Calculated properties

DFT-LDA gives a free-standing 2D crystal of CdSn5O6 (both in-plane lattice constants changed by +1.6%) a calculated Eg of 1.59 eV. r²SCAN predicts that Ti5Co6Ga [No. 71] has a Ga 4p PDOS per atom integrated over occupied states of 2.9 and a gallium 4p band centre (filled states only, Fermi level at zero) of -3.56 eV. r2SCAN+rVV10 gives Cs2CoPd2S4 [No. 69] an electron density-of-states effective mass of 2.6 m_e, a conduction band effective density of states Nc at room temperature of 1.1e+20 cm^-3, a gap to the next-higher conduction band in the same spin channel of 0.04 eV, a density of states effective mass of holes of 13 m_e, a 300 K effective density of valence-band states NV of 1.2e+21 cm^-3 and a valence-band separation Ev1 − Ev2 within the VBM spin channel of 0.09 eV. r²SCAN predicts that PrZn5 [No. 191] has a heat of formation of -0.35 eV/atom.